With r2SCAN with independent particles and HSE06's gap, at long wavelengths, we obtain for lanthanum copper oxytelluride (LaCuOTe) [P4/nmm, #129] a long-wave birefringence by independent particles of 0.077 and a long-wave refractive index by independent particles of 2.74.